α-manganese tetrafluoride | DFT-HSE06 | cell volume V: 1060 Å³ | number of atoms in the cell: 80
GdFe5P3 (Pnma) | DFT-r2SCAN | unit cell volume: 484.2 Å³ | number of formula units Z: 4 | volume per atom: 13.45 Å³
CuGaIrV (F-43m, No. 216) | DFT-r2SCAN | volume of the conventional unit cell: 213.1 Å³ | number of formula units Z: 4 | volume per atom: 13.32 Å³
Al3Cu2PtRh2 (Cmm2, No. 35) | HSE12s | volume of the unit cell (Z = 2): 214.9 Å³
Cl4MgZn (P2/m, No. 10) | PBE+D3(BJ) | unit-cell volume (6 atoms): 129.4 Å³
InGaS2 (P-6m2) | MACE-MPA-0+D3(BJ) (machine-learned potential) | unit-cell volume: 192.7 Å³ | number of formula units Z: 2 | volume per atom: 24.08 Å³
AlCoCuRu (P4mm, No. 99) | DFT-r2SCAN | volume of the conventional unit cell: 49.07 Å³ | number of formula units Z: 1 | volume per atom: 12.27 Å³
ZnNi4O5 (C2/m) | r²SCAN+U | unit cell volume: 185.2 Å³ | number of atoms in the cell: 20
Nb5Ru (Cmmm, No. 65) | DFT-PBEsol | unit cell volume: 200.0 Å³ | number of formula units Z: 2
cubic lithium nitride | DFT-HSE06 | unit cell volume: 120.6 Å³ | number of atoms in the cell: 16 | volume per atom: 7.540 Å³
BaO6RhSb (P-31c, No. 163) | DFT-r2SCAN | volume of the conventional unit cell: 277.4 Å³ | number of atoms in the cell: 18 | volume per atom: 15.41 Å³
C3N3TaTi5 (P4mm, No. 99) | MS-B86bl | unit cell volume: 121.1 Å³ | number of atoms in the cell: 12
Cs2FeMg2Te4 (Ibam, No. 72) | DFT-PBE | cell volume V (Z = 4): 1355 Å³
SnGeSi2O8 (P3) | DFT-PBEsol | volume of the conventional unit cell: 217.7 Å³ | number of formula units Z: 1 | volume per atom: 18.14 Å³
IrNiSi2 (Pmc21, No. 26) | DFT-PBE | unit cell volume: 107.2 Å³ | number of formula units Z: 2
Ba4LiO12Sb3 (Im-3m, No. 229) | DFT-r2SCAN | unit cell volume: 559.2 Å³ | number of formula units Z: 2
InMgZn6 (P-6m2, No. 187) | DFT-r2SCAN | cell volume: 132.2 Å³ | number of formula units Z: 1 | volume per atom: 16.52 Å³
CsGeN3Sc4 (Cmcm, No. 63) | DFT-r2SCAN | unit cell volume (Z = 4): 657.4 Å³ | volume per atom: 18.26 Å³
CCaO5Te (Pbca, No. 61) | DFT-r2SCAN | unit cell volume: 821.1 Å³ | number of atoms in the cell: 64
AgAlLiSc (F-43m, No. 216) | DFT-r2SCAN | cell volume: 269.4 Å³ | number of atoms in the cell: 16
CdPb4Se5 (I4/mmm, No. 139) | rSCAN | cell volume V: 564.1 Å³ | number of atoms in the cell: 20
PbSe4Zn3 (P-43m, No. 215) | DFT-HSE06 | volume of the unit cell: 215.8 Å³ | number of atoms in the cell: 8 | volume per atom: 26.97 Å³
Al6Cu (C2/m, No. 12) | SCAN+rVV10 | volume of the unit cell (14 atoms): 213.1 Å³
Pd3Ge2 (P-3m1) | DFT-HSE06 | unit-cell volume (Z = 1): 81.18 Å³ | volume per atom: 16.24 Å³
CoCu10Pt (C2/m, No. 12) | DFT-PBEsol | conventional cell volume: 278.9 Å³ | number of atoms in the cell: 24
Se7TeZn8 (F-43m, No. 216) | DFT-r2SCAN | volume of the conventional unit cell: 1501 Å³ | number of atoms in the cell: 64
zircon gadolinium vanadate | DFT-r2SCAN | cell volume: 330.0 Å³ | number of atoms in the cell: 24
HgMgS2 (P63mc, No. 186) | DFT-PBEsol | conventional cell volume (8 atoms): 192.0 Å³
GeTi3 (P42/n, No. 86) | DFT-r2SCAN | cell volume V (32 atoms): 539.2 Å³ | volume per atom: 16.85 Å³
Ge4MoW (Cmmm, No. 65) | DFT-r2SCAN | volume of the conventional unit cell (12 atoms): 180.6 Å³
MgZnO2 (Pbam) | DFT-r2SCAN | unit-cell volume: 191.8 Å³ | number of formula units Z: 4 | volume per atom: 11.99 Å³
CuP2MoSe6 (C2) | r²SCAN+rVV10 | cell volume (20 atoms): 456.1 Å³